Calculated properties

We ran r²SCAN on Sc5TiP6 (space group C2/m) and found that its energy above the ground-state hull is 19 meV/atom, its cohesive energy of the solid is 5.37 eV per atom, its electronic DOS g(EF) is 0.20 per eV per atom, its γ_band is 5.8 mJ/(mol K²) and its mass density is 3.50 g cm⁻³.
We ran r²SCAN on Sc3Mg3PtSi2 (space group No. 189) and found that its energy above the ground-state hull is 0.0 meV/atom, its cohesive energy of the solid is 4.33 eV per atom, its electronic DOS g(EF) is 0.26 per eV per atom, its γ_band is 5.58 mJ/(mol K²), its mass density is 4.48 g cm⁻³ and its formation energy per atom including spin-orbit coupling is -0.744 eV per atom.
We ran r²SCAN on Pt2CuGe (space group Cmcm) and found that its energy above the ground-state hull is 0.0 meV/atom, its cohesive energy of the solid is 5.13 eV per atom, its electronic DOS g(EF) is 0.30 per eV per atom, its γ_band is 2.88 mJ/(mol K²), its mass density is 14.42 g cm⁻³ and its formation energy per atom including spin-orbit coupling is -0.320 eV per atom.
We ran r²SCAN on Ba2Pt3CuSb4 (space group No. 115) and found that its energy above the ground-state hull is 8 meV/atom, its cohesive energy of the solid is 4.34 eV per atom, its electronic DOS g(EF) is 0.48 per eV per atom, its γ_band is 11.2 mJ/(mol K²), its mass density is 9.67 g cm⁻³ and its formation energy per atom including spin-orbit coupling is -0.801 eV per atom.
We ran r²SCAN on Rh2TiSi (space group No. 139) and found that its energy above the ground-state hull is 18 meV/atom, its cohesive energy of the solid is 6.01 eV per atom, its electronic DOS g(EF) is 0.29 per eV per atom, its γ_band is 2.76 mJ/(mol K²) and its mass density is 8.61 g cm⁻³.
When Sc5IrPt2In2 (space group No. 127) is calculated with r²SCAN, the energy above the ground-state hull is 87 meV/atom, the cohesive energy of the solid is 5.26 eV per atom, the electronic DOS g(EF) is 0.63 per eV per atom, the γ_band is 14.8 mJ/(mol K²), the mass density is 8.40 g cm⁻³ and the formation energy per atom including spin-orbit coupling is -0.908 eV per atom.
When GdCuSn (space group No. 186) is calculated with r²SCAN, the energy above the ground-state hull is 6 meV/atom, the cohesive energy of the solid is 4.36 eV per atom, the electronic DOS g(EF) is 0.11 per eV per atom, the γ_band is 0.75 mJ/(mol K²), the mass density is 8.56 g cm⁻³ and the formation energy per atom including spin-orbit coupling is -0.632 eV per atom.
When Eu2BN2Cl (space group No. 166) is calculated with r²SCAN, the energy above the ground-state hull is 0.0 meV/atom, the cohesive energy of the solid is 5.26 eV per atom, the electronic DOS g(EF) is 0.04 per eV per atom, the γ_band is 0.60 mJ/(mol K²) and the mass density is 5.31 g cm⁻³.
When CsCoAmS3 (space group Cmcm) is calculated with r2SCAN+rVV10, the energy above the ground-state hull is 0.0 meV/atom, the cohesive energy of the solid is 4.38 eV per atom, the electronic DOS g(EF) is 0.39 per eV per atom, the γ_band is 5.52 mJ/(mol K²), the mass density is 5.52 g cm⁻³ and the formation energy per atom including spin-orbit coupling is -1.467 eV per atom.
We ran r²SCAN on YMg11Pt (space group C2/m) and found that its energy above the ground-state hull is 36 meV/atom, its cohesive energy of the solid is 2.40 eV per atom, its electronic DOS g(EF) is 0.49 per eV per atom, its γ_band is 15.1 mJ/(mol K²), its mass density is 3.21 g cm⁻³ and its formation energy per atom including spin-orbit coupling is -0.196 eV per atom.
We ran r²SCAN on Y4Ta2Si3C3 (space group No. 15) and found that its energy above the ground-state hull is 95 meV/atom, its cohesive energy of the solid is 6.46 eV per atom, its electronic DOS g(EF) is 0.38 per eV per atom, its γ_band is 10.7 mJ/(mol K²), its mass density is 6.63 g cm⁻³ and its formation energy per atom including spin-orbit coupling is -0.688 eV per atom.
When Sc6FeIn2 (space group P-62m) is calculated with r²SCAN, the energy above the ground-state hull is 60 meV/atom, the cohesive energy of the solid is 4.04 eV per atom, the electronic DOS g(EF) is 0.60 per eV per atom, the γ_band is 12.78 mJ/(mol K²) and the mass density is 4.56 g cm⁻³.
When SrRhSn (space group C2/m) is calculated with r²SCAN, the energy above the ground-state hull is 30 meV/atom, the cohesive energy of the solid is 4.17 eV per atom, the electronic DOS g(EF) is 0.41 per eV per atom, the γ_band is 2.88 mJ/(mol K²), the mass density is 6.53 g cm⁻³ and the formation energy per atom including spin-orbit coupling is -0.666 eV per atom.
When Mg6In5Ga (space group No. 12) is calculated with r²SCAN, the energy above the ground-state hull is 40 meV/atom, the cohesive energy of the solid is 2.19 eV per atom, the electronic DOS g(EF) is 0.35 per eV per atom, the γ_band is 10.1 mJ/(mol K²) and the mass density is 4.83 g cm⁻³.
When YZnAlGe2 (space group No. 156) is calculated with r²SCAN, the energy above the ground-state hull is 0.0 meV/atom, the cohesive energy of the solid is 3.91 eV per atom, the electronic DOS g(EF) is 0.16 per eV per atom, the γ_band is 1.85 mJ/(mol K²) and the mass density is 5.30 g cm⁻³.
We ran r²SCAN on AgZnAl (space group P3m1) and found that its energy above the ground-state hull is 36 meV/atom, its cohesive energy of the solid is 2.65 eV per atom, its electronic DOS g(EF) is 0.22 per eV per atom, its γ_band is 1.59 mJ/(mol K²) and its mass density is 7.02 g cm⁻³.